Simulation summary

Task: estimate the r²SCAN result for CaPd3Si2 [Imma, no. 74].
Answer: plasma frequency ωp 3.54 eV, r.m.s. Fermi speed 4.79 ×10⁵ m/s, ρ0 × λ 20.1 ×10⁻¹⁶ Ω m², minimum unscreened plasma frequency 3.27 eV, max. plasma freq. 3.98 eV and resistivity × MFP along the best axis 16.5 ×10⁻¹⁶ Ω m²

Q: What does r²SCAN+rVV10 give for Nb2VMo [Fm-3m, no. 225]?
A: The density of states N(E) averaged over approximately EF ± 0.4 eV is 1.210 states/eV per atom.

Task: estimate the r²SCAN result for PdPt7Bi2P2 [I4/mmm, no. 139].
Answer: electric field gradient (EFG) Vzz at bismuth nuclei -15.8 ×10²¹ V/m², EFG asymmetry parameter η at the Bi site 0.00, Bi quadrupolar coupling constant CQ (absolute value) 161 MHz, Bi NQR frequency ν_NQR (highest line) 26.8 MHz, electric field gradient (EFG) Vzz at phosphorus nuclei -3.75 ×10²¹ V/m² and EFG asymmetry parameter η at the P site 0.00

Task: estimate the r²SCAN+rVV10 result for SbSI [Pnma, no. 62].
Answer: electric field gradient (EFG) Vzz at antimony nuclei -17.0 ×10²¹ V/m², EFG asymmetry parameter η at the Sb site 0.16, Sb quadrupolar coupling constant CQ (absolute value) 223 MHz, Sb NQR frequency ν_NQR (highest line) 66.4 MHz, electric field gradient (EFG) Vzz at sulfur nuclei -5.73 ×10²¹ V/m² and EFG asymmetry parameter η at the S site 0.86